| compound | symmetry | system | method | remark | result |
|---|---|---|---|---|---|
| CuNi2SeS2 | Cmc21 | - | DFT-r2SCAN | - | Fermi-level DOS projected onto Cu 3d orbitals (per eV per Cu atom) 0.42; Fermi-level DOS projected onto Ni 3d orbitals (per eV per Ni atom) 0.75; Fermi-level DOS projected onto Se 4p orbitals (per eV per Se atom) 0.67; Fermi-level DOS projected onto S 3p orbitals (per eV per S atom) 0.44 |
| FrCuH4 | C2/m | - | DFT-r2SCAN | - | m_h* along b 1.6 mₑ; m_h* (∥ c) 3.1 mₑ; m_h* (⊥ bc plane) 5.5 mₑ |
| GaSe2 | P1 | - | r²SCAN + spin-orbit coupling | The undoped crystal's own electrons and holes change the coefficient by 10 μV/K or more up to 10¹⁸ per cm³ at 900 K, and the second set's often at heavier doping and lower temperature too. Those values hang on the gap, and on giving electrons and holes the same relaxation time. r2SCAN usually makes a gap too narrow. HSE06 gives these bands a gap of 1.57 eV | electrical conductivity per relaxation time σ/τ of the undoped material in its most conductive direction at 600 K 0.00088 ×10¹⁸ per Ω m s; electrical conductivity per relaxation time σ/τ of the undoped material in its most conductive direction at 900 K 0.050 ×10¹⁸ per Ω m s; undoped electrical conductivity over relaxation time along the second principal axis at 600 K 0.00030 ×10¹⁸ per Ω m s; undoped electrical conductivity over relaxation time along the second principal axis at 900 K 0.017 ×10¹⁸ per Ω m s; lowest principal conductivity over scattering time at 600 K without doping 0.00018 ×10¹⁸ per Ω m s; lowest principal conductivity over scattering time at 900 K without doping 0.0088 ×10¹⁸ per Ω m s |
| SrSnTa2O7 | I-4m2 | - | DFT-r2SCAN | - | calculated SOC-corrected minimum direct gap 2.22 eV |
| K2PbNpSe4 | P2/m | - | DFT-HSE06 | - | calculated E_g^dir 1.53 eV |
| PH2F3 | Cmcm | P = 2 GPa | HSE06+D3 | doubtful: two programs disagree under rVV10 | b 7.554 Å; volumetric change -11.01 % |
| Ba2MnThSe5 | Cmc21 | - | r²SCAN+rVV10 | - | distance between the nearest manganese and selenium atoms 2.45 Å; distance between the nearest thorium and selenium atoms 2.84 Å; distance between the nearest barium and selenium atoms 3.19 Å |
| LaNi4Cu8 | I4/mmm | - | DFT-r2SCAN | - | L* value 79; a* value 0.00; CIELAB b* (+ yellow, − blue) 1; CIELAB chroma 1 |
| Ga2TeSeS | Cc | - | r²SCAN+rVV10 | - | enthalpy of formation -0.59 eV per atom |
| MgTe2O5(010) with a La2O2Se(0001) overlayer | - | - | r²SCAN+rVV10 | - | work of separation per unit area 0.91 J/m²; minimum distance across the interface d_min 1.97 Å; interface dipole -0.42 eV |
| SrCaZnP2 | Cmc21 | - | DFT-r2SCAN | - | Fröhlich coupling constant α for electrons 0.744; electron polaron stabilization energy 26 meV; polaron effective mass m*_p (electron) 0.41 mₑ; hole Fröhlich parameter α_h 0.805; binding energy E_pol of a hole polaron 29 meV; m* (hole polaron) 0.52 mₑ |
| HfTi3N4 | Cmmm | - | DFT-r2SCAN | metallic, and in good metals electrons carry most of the heat | electronic thermal conductivity from the Wiedemann–Franz law at 300 K 33 W/(m K); B/G 1.51; longitudinal sound velocity 8.30 km s⁻¹; transverse wave speed c_T 4.92 km s⁻¹; v_m 5.45 km s⁻¹; θ_Debye 752 K; minimum lattice thermal conductivity κ_min 2.2 W/(m K) |
| Cs2RbCr2Cl7 | I4/mmm | - | r²SCAN+U+rVV10 | - | main component V_zz of the EFG tensor at Cs 0.23 ×10²¹ V/m²; EFG asymmetry parameter η at the Cs site 0.00; magnitude of the Cs quadrupole coupling constant 0.019 MHz; max. NQR freq. (Cs) 0.004 MHz; main component V_zz of the EFG tensor at Rb 0.02 ×10²¹ V/m²; main component V_zz of the EFG tensor at Cr 1.06 ×10²¹ V/m² |
| La3GaN | Pm-3m | - | r²SCAN+rVV10 | - | reflectivity at 450 nm 54 %; reflectivity at 550 nm 52 %; reflectivity at 633 nm 59 %; reflectivity at 650 nm 60 % |
| TlMoO2(PO4) | Fddd | (111) facet, top layer O, then O and TlO | DFT-r2SCAN | - | occupied surface-state energy referenced to the valence band top 0.17 eV; mean of the two principal surface stresses (tension positive) 0.1 N/m |
| Ta2NbCo9 | R-3m | - | DFT-r2SCAN | - | Fermi-level DOS including spin-orbit effects 0.74 per eV per atom; cohesive energy E_c including the spin-orbit interaction 5.32 eV per atom |
| KPtAu3C6N6 | P312 | - | BEEF-vdW | doubtful: a missing or small moment may come from starting with too little spin, or none | DOS within ~0.4 eV of E_F 0.330 states/eV per atom |
| MgNb3Co8 | P3m1 | - | DFT-r2SCAN | - | main component V_zz of the EFG tensor at Mg 0.25 ×10²¹ V/m²; EFG asymmetry parameter η at the Mg site 0.00; magnitude of the Mg quadrupole coupling constant 1.18 MHz; max. NQR freq. (Mg) 0.355 MHz |
| Ca2Ni17 | R-3m | - | DFT-r2SCAN | - | magnetic polarization J 0.51 T; spin polarization at the Fermi level -67 % |
| Co3B | Pnma | (021) facet | DFT-r2SCAN | - | γ_surf 2.70 J/m² |
| FeNi3(111) with an Ag(111) overlayer | - | - | r²SCAN+rVV10 | - | work of separation per unit area 2.81 J/m²; minimum distance across the interface d_min 2.51 Å; contact potential -0.64 eV |
| YSc2InN4 | Cm | - | DFT-r2SCAN | - | unit-cell edge length a 10.83 Å; b 3.297 Å; lattice constant c 5.726 Å; ρ 5.764 g/cm3; average distance from each atom to its closest neighbor 2.272 Å; β (conventional cell) 99.71 deg |
| Y8SnAs3Te4 | R-3m | - | r²SCAN+rVV10 | - | real part of the dielectric function at 633 nm 5.9; imaginary part of the dielectric function at 633 nm 6.8 |
| P63/mmc Co(0001) on P-421m AgYTe2(101) | - | - | r²SCAN+rVV10 | - | minimum distance across the interface d_min 2.58 Å; interface dipole 0.334 eV |
| Cu3AlNi2 | P3m1 | - | DFT-r2SCAN | - | enthalpy of formation -0.04 eV per atom |
| double perovskite La2MgTiO6 | - | V_La, Δμ at the growth limit of lowest defect ΔH_f | r²SCAN with HSE06 band edges | further charges may be stable | formation energy in the +3 charge state with the Fermi level at the valence band maximum 3.10 eV; formation energy in the +2 charge state with the Fermi level at the valence band maximum 2.94 eV; formation energy in the +1 charge state with the Fermi level at the valence band maximum 3.88 eV; formation energy in the 0 charge state with the Fermi level at the valence band maximum 5.23 eV; formation energy in the -1 charge state with the Fermi level at the valence band maximum 6.47 eV; formation energy in the -2 charge state with the Fermi level at the valence band maximum 7.14 eV |
| CaZrSeO6 | P312 | - | BEEF-vdW | - | V/N 13.5 Å^3/atom |
| CSe2 | P63/mmc | P = 4 GPa | SCAN | doubtful: it includes the strain energy of another functional's geometry | ΔH relative to P42/mnm 719.6 meV per atom |
| Mg6ZnO7 | Immm | - | DFT-PBEsol | - | low-frequency dielectric constant 11.5 |
| C14H12CuN4O4 | C2/c | - | r²SCAN+rVV10 | - | main component V_zz of the EFG tensor at Cu 4.51 ×10²¹ V/m²; EFG asymmetry parameter η at the Cu site 0.81; magnitude of the Cu quadrupole coupling constant 24.0 MHz; max. NQR freq. (Cu) 13.2 MHz |
| Sr2Ag3Sn | Cm | - | DFT-r2SCAN | - | calculated energy gap including spin-orbit interaction 0.00 eV |
| β-Ga2O3 | C2/m | Al on Ga's site next to F on O's site | DFT-HSE06 | - | pair binding energy (energy cost of separating the pair) for Fermi level at the host's own trapped hole's level 0.00 eV; pair binding energy (energy cost of separating the pair) for E_F = E_v + E_g/2 0.00 eV; pair binding energy (energy cost of separating the pair) for n-type limit, E_F = E_c 0.00 eV; pair binding energy (energy cost of separating the pair) for neutral defects 0.00 eV |